Calculated properties

Within r2SCAN+U+rVV10, Na2AgMnBr5 (space group Cmc2_1, no. 36) is found to have an energy of formation of -1.25 eV/atom.
Within r2SCAN meta-GGA, K2Ag2GeS4 (space group Fddd, no. 70) is found to have an energy of formation of -0.80 eV/atom.
Hf4SiC2 (space group Cmcm, no. 63) was studied in GGA-PBEsol, where its energy of formation equals -0.87 eV/atom.
ZrPdSi (space group P6_3mc, no. 186) was studied in WC (remark: doubtful: it includes the strain energy of another functional's geometry), where its energy of formation equals -0.92 eV/atom.
Within DFT-LDA, Ti4V4C3N (space group I4mm, no. 107) (remark: doubtful: it includes the strain energy of another functional's geometry) is found to have an energy of formation of -0.82 eV/atom.
CdH4O2Br2 (space group C2/m, no. 12) was studied in SevenNet-0 (machine-learned potential), where its energy of formation equals -1.03 eV/atom.
Within r2SCAN+U+rVV10, KNaFe2Cl6 (space group C2/c) is found to have an energy of formation of -1.56 eV/atom.
CsC4O3N2H4I (space group P-1, no. 2) was studied in r2SCAN meta-GGA, where its energy of formation equals -0.74 eV/atom.